At the r²SCAN level, TaVPt₂ (No. 65) shows a ΔE_hull of 28 meV per atom, an atomization energy per atom of 6.66 eV per atom, an electronic DOS g(E_F) of 0.52 per eV per atom, a band-structure Sommerfeld coefficient γ_band of 4.92 mJ/(mol K²), a density of 16.82 g/cm3 and a formation energy with SOC of -0.657 eV per atom.
According to r²SCAN, MgHfZn (No. 129) has a ΔE_hull of 43 meV per atom, an atomization energy per atom of 3.30 eV per atom, an electronic DOS g(E_F) of 0.48 per eV per atom, a band-structure Sommerfeld coefficient γ_band of 3.42 mJ/(mol K²), a density of 7.76 g/cm3 and a formation energy with SOC of -0.122 eV per atom.
At the r²SCAN level, LaCuZn11 (C2/m) shows a ΔE_hull of 46 meV per atom, an atomization energy per atom of 2.07 eV per atom, an electronic DOS g(E_F) of 0.24 per eV per atom, a band-structure Sommerfeld coefficient γ_band of 7.4 mJ/(mol K²) and a density of 7.61 g/cm3.
At the r²SCAN level, Ca₂MgAu₃Ge₄ (No. 115) shows a ΔE_hull of 96 meV per atom, an atomization energy per atom of 3.67 eV per atom, an electronic DOS g(E_F) of 0.31 per eV per atom, a band-structure Sommerfeld coefficient γ_band of 7.3 mJ/(mol K²), a density of 7.96 g/cm3 and a formation energy with SOC of -0.518 eV per atom.
At the r2SCAN+U level, K₃Ag₂CoF₉ (No. 2) shows a ΔE_hull of 14 meV per atom, an electronic DOS g(E_F) of 0.09 per eV per atom, a band-structure Sommerfeld coefficient γ_band of 3.1 mJ/(mol K²) and a density of 4.08 g/cm3.
According to r²SCAN, Pd₂Pt₉Cu (No. 123) has a ΔE_hull of 4 meV per atom, an atomization energy per atom of 5.33 eV per atom, an electronic DOS g(E_F) of 1.43 per eV per atom, a band-structure Sommerfeld coefficient γ_band of 40.3 mJ/(mol K²), a density of 18.86 g/cm3 and a formation energy with SOC of -0.064 eV per atom.
According to r²SCAN, La₃PdZn (No. 12) has a ΔE_hull of 38 meV per atom, an atomization energy per atom of 3.92 eV per atom, an electronic DOS g(E_F) of 0.88 per eV per atom, a band-structure Sommerfeld coefficient γ_band of 10.35 mJ/(mol K²) and a density of 7.12 g/cm3.
At the r²SCAN level, YTa2Fe3 (P4/mmm) shows a ΔE_hull of 140 meV per atom, an atomization energy per atom of 5.61 eV per atom, an electronic DOS g(E_F) of 0.43 per eV per atom, a band-structure Sommerfeld coefficient γ_band of 6.00 mJ/(mol K²), a density of 10.86 g/cm3 and a formation energy with SOC of 0.058 eV per atom.